{"formula": "RbFeGaF6", "sg": "P312", "case": "applied [0001]–[1-100] shear of +2.4%", "xc": "DFT (r2SCAN)", "remark": "doubtful: the cells may differ in a second way, such as a distortion that only some of them made, so their differences needn't come from the stated change", "energy relative to the unstrained cell [meV/atom]": -0.283}
{"formula": "PtNi3O6", "sg": "R3", "case": "(0001) plane strained biaxially by +3%, remaining dimensions unchanged", "xc": "MACE-MPA-0 (machine-learned potential)", "energy relative to the unstrained cell [meV/atom]": 17.96, "mean in-plane stress, positive in tension [GPa]": 8.837}
{"formula": "wurtzite BN", "case": "uniaxial ε_[1-100] = +2.4%, ε_⊥ = 0", "xc": "DFT-PBEsol", "energy relative to the unstrained cell [meV/atom]": 9.484, "uniaxial stress, positive in tension [GPa]": 21.30}
{"formula": "WSe3", "sg": "Pm-3m", "case": "+0.8% (001) biaxial strain", "xc": "r2SCAN+SOC", "remark": "doubtful", "energy relative to the unstrained cell [meV/atom]": 1.729}
{"formula": "TaAu", "sg": "P4/nmm", "case": "-1.2% uniaxial strain parallel to [100]", "xc": "DFT (r2SCAN)", "remark": "doubtful", "energy relative to the unstrained cell [meV/atom]": 2.108}
{"formula": "ordered Ga0.2Al0.8As0.8Sb0.2", "sg": "Imm2", "case": "+1.5% (001) biaxial strain", "xc": "MACE-MPA-0 (machine-learned potential)", "energy relative to the unstrained cell [meV/atom]": 2.716, "mean in-plane stress, positive in tension [GPa]": 1.157}
{"formula": "ordered Sr0.5Ca0.5Ni2F6", "sg": "C2/m", "case": "+2% (001) biaxial strain", "xc": "CHGNet 0.3.0 (machine-learned potential)", "energy relative to the unstrained cell [meV/atom]": 2.158, "mean in-plane stress, positive in tension [GPa]": 1.260}
{"formula": "Ga2InPAs2", "sg": "P3m1", "case": "-1.5% (0001) biaxial strain", "xc": "GFN1-xTB (tight binding)", "energy relative to the unstrained cell [meV/atom]": 4.168, "mean in-plane stress, positive in tension [GPa]": -1.887}
{"formula": "ScInTe3", "sg": "Cmc21", "case": "-1.5% uniaxial strain along [100]", "xc": "rev-vdW-DF2", "energy relative to the unstrained cell [meV/atom]": 1.200, "uniaxial stress, positive in tension [GPa]": -0.771}
{"formula": "Ga5Al2As5Sb2", "sg": "R3m", "case": "uniaxial ε_[0001] = +4.5%, ε_⊥ = 0", "xc": "SG4", "energy relative to the unstrained cell [meV/atom]": 18.11, "uniaxial stress, positive in tension [GPa]": 5.245}
{"formula": "Mg4IrPtAl2", "sg": "P-6m2", "case": "-2% biaxial strain in the (0001) plane", "xc": "DFT-PBEsol", "energy relative to the unstrained cell [meV/atom]": 11.21, "mean in-plane stress, positive in tension [GPa]": -5.426}
{"formula": "ordered Ga0.5Al0.5N", "sg": "P-4m2", "case": "+1.6% (001) biaxial strain", "xc": "DFT (r2SCAN)", "energy relative to the unstrained cell [meV/atom]": 4.529, "mean in-plane stress, positive in tension [GPa]": 4.196}
{"formula": "W2Mo2SeTe7", "sg": "Cm", "case": "-1% biaxial strain in the (100) plane", "xc": "r2SCAN+rVV10", "energy relative to the unstrained cell [meV/atom]": 2.739, "mean in-plane stress, positive in tension [GPa]": -1.687}
{"formula": "Sn2SeS3", "sg": "R-3m", "case": "-1.2% biaxial strain in the (0001) plane", "xc": "DFT-PBEsol", "energy relative to the unstrained cell [meV/atom]": 1.947, "mean in-plane stress, positive in tension [GPa]": -1.115}
{"formula": "YSc2Hf3N6", "sg": "C2/m", "case": "+2% (010) biaxial strain", "xc": "PET-OMAD-S (machine-learned potential)", "energy relative to the unstrained cell [meV/atom]": 13.62, "mean in-plane stress, positive in tension [GPa]": 9.253}
{"formula": "ZrIr2Zn", "sg": "P4/mmm", "case": "-1.5% (110) biaxial strain", "xc": "PET-OMat-S (machine-learned potential)", "energy relative to the unstrained cell [meV/atom]": 8.852, "mean in-plane stress, positive in tension [GPa]": -6.044}